Computed values

intermetallic Zr2Au6Zn (C2/m)
functional: r²SCAN
E_hull: 33 meV atom⁻¹
cohesion energy: 4.18 eV/atom
density of states at the Fermi level: 0.35 per eV per atom
Sommerfeld parameter γ from the bare DOS at EF: 7.38 mJ/(mol K²)
crystallographic density Dx: 14.52 g/cm^3
spin-orbit-corrected formation energy per atom: -0.498 eV/atom

La2Ni15Rh2 (R-3m)
functional: r²SCAN
E_hull: 46 meV atom⁻¹
cohesion energy: 4.80 eV/atom
density of states at the Fermi level: 0.96 per eV per atom
Sommerfeld parameter γ from the bare DOS at EF: 42.9 mJ/(mol K²)
crystallographic density Dx: 9.08 g/cm^3

Sr6Sn2NS (Fm-3m)
functional: r2SCAN+rVV10
E_hull: 45 meV atom⁻¹
cohesion energy: 3.76 eV/atom
density of states at the Fermi level: 0.60 per eV per atom
Sommerfeld parameter γ from the bare DOS at EF: 14.1 mJ/(mol K²)
crystallographic density Dx: 4.26 g/cm^3
spin-orbit-corrected formation energy per atom: -1.117 eV/atom

La2MoSTe4 (Pm)
functional: PBEsol+DMFT
electronic heat capacity coefficient: 18.128 mJ/(mol K²)

La2AgGaS5 (lanthanum silver gallium sulfide) (Cmc2_1)
functional: r²SCAN
heat capacity Cv at 50 K: 71.1 J/(mol K)
heat capacity Cv at 100 K: 138.6 J/(mol K)
heat capacity Cv at 200 K: 192.6 J/(mol K)
heat capacity Cv at 298 K: 208.8 J/(mol K)
heat capacity Cv at 600 K: 220.5 J/(mol K)
heat capacity Cv at 1000 K: 223.2 J/(mol K)

HfTiGe2Sb2 (P4mm)
functional: r²SCAN
E_hull: 17 meV atom⁻¹
cohesion energy: 4.46 eV/atom
density of states at the Fermi level: 0.36 per eV per atom
Sommerfeld parameter γ from the bare DOS at EF: 5.10 mJ/(mol K²)
crystallographic density Dx: 8.61 g/cm^3
spin-orbit-corrected formation energy per atom: -0.477 eV/atom

La3B2N4 (Immm)
functional: r2SCAN, quasi-harmonic to first order, at constant pressure, with the electrons' part, if any
heat capacity at constant pressure at room temperature (r2SCAN): 165.6 J/(mol K)

Cs2VF6 (cesium vanadium fluoride) (Immm)
functional: r2SCAN+U
heat capacity Cv at 50 K: 78.3 J/(mol K)
heat capacity Cv at 100 K: 123.3 J/(mol K)
heat capacity Cv at 200 K: 172.8 J/(mol K)
heat capacity Cv at 298 K: 194.4 J/(mol K)
heat capacity Cv at 600 K: 216.0 J/(mol K)
heat capacity Cv at 1000 K: 221.4 J/(mol K)